First-principles data

* tetragonal Mo₅Ta₃ [P4/mmm], spin-orbit: if heavy: the bands' velocities (r²SCAN, with PBEsol's spin-orbit correction) plasma energy in r2SCAN, with any correction for spin-orbit coupling 6.47 eV
* orthorhombic AlTcReB₂ [Cmcm], spin-orbit: if heavy: the bands' velocities (r²SCAN, with PBEsol's spin-orbit correction) plasma energy in r2SCAN, with any correction for spin-orbit coupling 3.99 eV